Simulation summary

Ba3Mn2IrO9 (No. 166) by r2SCAN+U -> 50 K vibrational entropy 32 J/(mol K), 100 K vibrational entropy 99 J/(mol K), 200 K vibrational entropy 232 J/(mol K), 298 K vibrational entropy 342 J/(mol K), 600 K vibrational entropy 574 J/(mol K), 1000 K vibrational entropy 759 J/(mol K)
KRuO3 (R-3), +4.5% biaxial strain in the (0001) plane by PBEsol+DMFT -> Sommerfeld coefficient 4.370 mJ/(mol K²)